{"compound": "Sr(ClO3)2 (strontium chlorate)", "space_group": "#43", "method": "DFT (r2SCAN)", "band center of the strongest IR absorption [1/cm]": 900, "intensity of the strongest IR band [km/mol]": 914, "ΣI_IR [km/mol]": 3818, "ω_LO,max [1/cm]": 1083}
{"compound": "MnMgLaGe2", "space_group": "#119", "method": "DFT (r2SCAN)", "bulk resistivity times mean free path along the axis where the product is largest [×10⁻¹⁶ Ω m²]": 35.8, "degree of spin polarization of the current [%]": -7}
{"compound": "C9H9N5O", "space_group": "#2", "method": "r²SCAN+rVV10 shifted to the HSE06 gap", "calculated absorption threshold measured from the band-gap energy [eV]": 0.09, "absorption threshold for vertical transitions at α = 10 μm⁻¹ [eV]": 3.00, "optical absorption coefficient for vertical transitions at a wavelength of 589 nm [per μm]": 0.00, "theoretical maximum power conversion efficiency of a 0.5 μm thick solar cell from direct absorption [%]": 11.4}
{"compound": "ordered W1.5Mo0.5CuCo5", "space_group": "#123", "method": "DFT (r2SCAN)", "mean density of states in a window of roughly ±0.4 eV centred on E_F [states/eV per atom]": 0.701, "spin polarization ratio near the Fermi energy [%]": -22.62, "largest local spin magnetic moment μ_spin [μ_B]": 1.678}
{"compound": "Pd2SrF8", "space_group": "#12", "method": "DFT (r2SCAN)", "main component V_zz of the EFG tensor at Sr [×10²¹ V/m²]": 7.29, "EFG asymmetry parameter η at the Sr site": 0.37, "unsigned quadrupole coupling constant (QCC) of Sr [MHz]": 53.7, "highest ν_NQR(Sr) [MHz]": 8.86}
{"compound": "SrMgPd2Zn", "space_group": "I-4m2", "method": "r²SCAN+SOC", "volume per atom [A^3/atom]": 20.7}
{"compound": "gamma-Ta2Ba4O9", "space_group": "#176", "method": "DD-r²SCANH with spin-orbit coupling", "calculated energy gap [eV]": 6.82}
{"compound": "Zn3PdY3Ge2", "space_group": "#189", "method": "DFT (r2SCAN)", "L*": 74, "a* (CIELAB colour)": 3, "CIELAB yellow-blue coordinate b*": -2, "CIE 1976 a,b chroma": 3}